DFT results

1. LiOsMoO$_{6}$ (space group R3, No. 146): r2SCAN cell volume (hexagonal axes) 299.4 Å³, number of atoms in the cell 27
2. BaCaMo2O8 (space group I-4): HSE06 unit cell volume 360.7 Å³, number of formula units Z 2
3. Cd$_{2}$SeS (space group P3m1, No. 156): Stillinger-Weber (force field) volume of the unit cell 104.9 Å³, number of formula units Z 1
4. Hf3S4 (space group Pm-3m): r2SCAN unit cell volume (Z = 1) 133.1 Å³
5. C$_{4}$H$_{10}$BaN$_{8}$O$_{6}$ (space group P$\bar{1}$, No. 2): r²SCAN+rVV10 unit-cell volume (58 atoms) 569.0 Å³
6. Be$_{2}$CdZnTe$_{4}$ (space group P3m1, No. 156): PBEsol cell volume V 210.6 Å³, number of formula units Z 1
7. Cd$_{2}$Zn$_{4}$S$_{3}$Te$_{2}$Se (space group Cm, No. 8): r2SCAN unit cell volume 596.6 Å³, number of formula units Z 2
8. La$_{2}$Sn$_{2}$O$_{5}$Se$_{2}$ (space group I4/mmm, No. 139): MACE-MPA-0+D3(BJ) (machine-learned potential) unit cell volume 411.4 Å³, number of atoms in the cell 22, volume per atom 18.70 Å³
9. IrAlF6 (space group R-3): r2SCAN unit cell volume (hexagonal axes) 270.9 Å³, number of formula units Z 3, volume per atom 11.29 Å³
10. NaCuScCl$_{6}$ (space group C2, No. 5): r2SCAN unit cell volume 431.8 Å³, number of formula units Z 2
11. GeSb$_{2}$Se$_{4}$ (space group R3m, No. 160): LDA unit cell volume (hexagonal axes, Z = 3) 524.6 Å³, volume per atom 24.98 Å³
12. ordered Mg$_{0.5}$Zn$_{0.5}$Se$_{0.75}$S$_{0.25}$ (space group C2, No. 5): PBEsol cell volume V 373.2 Å³, number of atoms in the cell 16
13. Fe$_{3}$Ru (space group Pmmn, No. 59): r2SCAN conventional cell volume 99.84 Å³, number of formula units Z 2
14. BaGa$_{4}$O$_{7}$ (space group P$\bar{3}$1c, No. 163): r2SCAN conventional cell volume 306.5 Å³, number of formula units Z 2, volume per atom 12.77 Å³
15. PtZn$_{2}$Al (space group Pmmn, No. 59): PET-OMAD-S (machine-learned potential) cell volume (Z = 2) 112.7 Å³
16. Na$_{2}$BaCaCl$_{6}$ (space group R3, No. 146): r²SCAN+rVV10 cell volume V (hexagonal axes) 830.1 Å³, number of formula units Z 3
17. CaGaGeH (space group P3m1, No. 156): SevenNet-l3i5 (machine-learned potential) unit cell volume 71.82 Å³, number of atoms in the cell 4
18. Sr$_{4}$Fe$_{9}$O$_{17}$ (space group C2, No. 5): PBE+U unit cell volume (Z = 2) 780.0 Å³
19. Zr$_{2}$RuGe$_{2}$ (space group P4/mbm, No. 127): BEEF-vdW unit cell volume (10 atoms) 177.6 Å³, volume per atom 17.76 Å³
20. Mg3FeInN4 (space group P21/c, No. 14): r2SCAN unit cell volume (36 atoms) 441.7 Å³
21. La$_{2}$Sb (space group P4/nmm, No. 129): optB88-vdW cell volume (Z = 2) 198.8 Å³
22. PdSn$_{4}$ (space group Ccce, No. 68): PBEsol volume of the conventional unit cell (Z = 4) 471.2 Å³
23. MgVCrCuZnSn (space group Cmcm, No. 63): r2SCAN volume of the conventional unit cell 2383 Å³, number of formula units Z 24
24. RbAgI$_{2}$ (space group P$\bar{3}$m1, No. 164): r2SCAN unit cell volume 150.9 Å³, number of atoms in the cell 4, volume per atom 37.72 Å³
25. Mo$_{3}$WSe$_{8}$ (space group Imm2, No. 44): PBE+D3(BJ) conventional cell volume 474.5 Å³, number of formula units Z 2
26. Y$_{2}$InGa (space group Amm2, No. 38): PET-OMAD-S (machine-learned potential) volume of the conventional unit cell 200.9 Å³, number of formula units Z 2
27. ordered Si$_{0.5}$Ge$_{0.5}$ (space group Amm2, No. 38): GFN1-xTB (tight binding) unit-cell volume (16 atoms) 370.3 Å³, volume per atom 23.14 Å³
28. Al$_{2}$BiSb (space group I$\bar{4}$2d, No. 122): r²SCAN+rVV10 volume of the conventional unit cell 487.4 Å³, number of formula units Z 4
29. Ca$_{2}$Zn (space group I4/mcm, No. 140): HSE06 conventional cell volume 385.8 Å³, number of atoms in the cell 12, volume per atom 32.15 Å³
30. Ti4FeNi3 (space group P4/mmm): PBEsol volume of the unit cell 103.2 Å³, number of atoms in the cell 8, volume per atom 12.90 Å³
31. Co$_{2}$SbO$_{6}$ (space group P$\bar{3}$1m, No. 162): r²SCAN+rVV10 unit cell volume 83.97 Å³, number of formula units Z 1
32. Pt4Cu (space group I4/m): MACE-MPA-0 (machine-learned potential) unit cell volume 149.5 Å³, number of formula units Z 2, volume per atom 14.95 Å³